Simulation summary

Calculations on monoclinic Ta5S8 (C2/m, monoclinic) with r²SCAN+rVV10 yield a volume of 18 Å³ per atom.
Calculations on rhombohedral In3Al2P4As (R3m, rhombohedral) with SevenNet-0 (machine-learned potential) yield a volume of 25 Å³ per atom.
With r²SCAN+rVV10, we obtain for rhombohedral CsLiAuSb (R3m, rhombohedral) a volume of 31 Å³ per atom.
With DFT (r2SCAN), we obtain for rhombohedral SnGe3S2Se2 (R3m, rhombohedral) (at p = 6 GPa) a volume of 21 Å³ per atom.
With HISS, we obtain for Ca4Au4As3P (Fmm2) a volume of 22 Å³ per atom.
With MS-B86bl, we obtain for hexagonal Ti2PtAl3 (P6_3/mmc, hexagonal) (biaxially strained by +1% in the (0001) plane) (remark: doubtful) a volume of 16 Å³ per atom.
Calculations on Pt2AgCu3 (P4/mmm) with DFT (r2SCAN) yield a volume of 14 Å³ per atom.
With DFT (r2SCAN), we obtain for cubic Mn3Co4Si (Im-3m, cubic) a volume of 11 Å³ per atom.
Calculations on tetragonal ZrAuSn2 (P4/nmm, tetragonal) with DFT (r2SCAN) yield a volume of 22 Å³ per atom.
Calculations on Y2Zn2Te (P-6m2) with r²SCAN+rVV10 yield a volume of 24 Å³ per atom.
With PET-OMat-S+D3(BJ) (machine-learned potential), we obtain for tetragonal MnZn3Te4 (P-42m, tetragonal) a volume of 29 Å³ per atom.
With DFT (r2SCAN), we obtain for tetragonal Ti3Zn2Sn (P4/mmm, tetragonal) a volume of 17 Å³ per atom.